First-principles data

According to r²SCAN, Ruddlesden–Popper NaPrTiO4 (remark: other calculations of this phase find no net moment) has a total magnetic moment per formula unit of 2.00 μB.